Computed values

## K2S3O10 (space group C2, no. 5)
HSE06 results
calculated minimum direct energy gap: 7.24 eV

## Sc2TeO6 (space group P312)
HSE06 results
calculated minimum direct energy gap: 4.91 eV
mass per unit volume: 4.92 g/cm3

## La2Pd2O5 (space group P42/m)
r²SCAN results
calculated minimum direct energy gap: 1.60 eV

## NaZnP (space group P4/nmm)
HSE06 results
calculated minimum direct energy gap: 1.79 eV

## Rb3CrF6 (space group Fm-3m, no. 225)
r2SCAN+U results
calculated minimum direct energy gap: 4.30 eV

## BaThN2 (space group P63/mmc, no. 194)
HSE06 results
calculated minimum direct energy gap: 1.48 eV

## CaInBrCl2 (space group Cmcm, no. 63)
HSE06 results
calculated minimum direct energy gap: 4.05 eV

## ScTa3N6 (space group C2/m, no. 12)
r²SCAN results
calculated minimum direct energy gap: 0.58 eV

## Ba2Fe2O5 (space group P21, no. 4)
r²SCAN results
calculated minimum direct energy gap: 2.26 eV

## ThZrF8 (space group P-4, no. 81)
HSE06 results
calculated minimum direct energy gap: 8.03 eV

## SrSb2O4 (space group C2/c, no. 15)
HSE06 results
calculated minimum direct energy gap: 3.30 eV

## LiCuO (space group Cmme, no. 67)
HSE06 results
calculated minimum direct energy gap: 2.78 eV
mass per unit volume: 4.65 g/cm3
decomposition energy (negative if stable): 61 meV/atom

## TbBiTe3 (space group Fddd, no. 70)
HSE06 results
remark: 4f levels left out
calculated minimum direct energy gap: 0.95 eV

## GaAlSb2 (space group P3m1, no. 156)
HSE06 results
calculated minimum direct energy gap: 0.86 eV

## TlAuCl4 (space group C2/c)
HSE06 results
calculated minimum direct energy gap: 2.46 eV

## Cs2Hg3Te2Se2 (space group Iba2, no. 45)
PBE results
calculated minimum direct energy gap: 1.06 eV

## Hg3GeF6 (space group P2/m, no. 10)
HSE06 results
calculated minimum direct energy gap: 1.79 eV

## CsCaFeTe3 (space group Cmcm)
HSE06 results
calculated minimum direct energy gap: 1.73 eV

## half-Heusler LuPtSb (space group F-43m)
HSE06 results
calculated minimum direct energy gap: 0.42 eV

## MgHfO3 (space group R3c, no. 161)
HSE06 results
calculated minimum direct energy gap: 6.94 eV

## LiBeAlN2 (space group P21/c, no. 14)
HSE06 results
calculated minimum direct energy gap: 4.80 eV

## TlPaOCl4 (space group C2/m, no. 12)
HSE06 results
calculated minimum direct energy gap: 4.03 eV

## CaYF5 (space group P4/mmm, no. 123)
HSE06 results
calculated minimum direct energy gap: 8.11 eV

## MoF3 (space group R-3c)
HSE06 results
calculated minimum direct energy gap: 4.09 eV
mass per unit volume: 4.04 g/cm3
measured: density = 4.64 g/cm³ (VF3 type, rhombohedral, powder, directly observed density, not X-ray)

## Rb3BP2 (space group Immm, no. 71)
HSE06 results
calculated minimum direct energy gap: 2.58 eV

## ThTe2BrCl (space group P-1, no. 2)
HSE06 results
calculated minimum direct energy gap: 1.02 eV

## Zn2Sn2SbP3 (space group Pmm2, no. 25)
HSE06 results
calculated minimum direct energy gap: 0.66 eV

## MoCl3 (space group C2/c)
r2SCAN+rVV10 results
calculated minimum direct energy gap: 2.11 eV

## NaCdP (space group P4/nmm, no. 129)
HSE06 results
calculated minimum direct energy gap: 0.92 eV
mass per unit volume: 4.14 g/cm3

## orthorhombic La(CO3)(OH) (space group P212121, no. 19)
HSE06 results
calculated minimum direct energy gap: 7.29 eV

## LiPF6 (space group Fm-3m, no. 225)
PBE0 results
calculated minimum direct energy gap: 11.14 eV
mass per unit volume: 2.58 g/cm3
decomposition energy (negative if stable): -61 meV/atom
measured: LiPF6 (R-3): density = 2.84 g/cm³

## TiBrF3 (space group Cmc21)
HSE06 results
calculated minimum direct energy gap: 3.04 eV